PBEsol0 run on BeCu2GeTe2Se2 (C2) finished: unit cell volume (16 atoms) = 355.6 Å³, volume per atom = 22.23 Å³
r²SCAN+rVV10 run on SiAsS (C2/m) finished: unit cell volume (Z = 4) = 271.6 Å³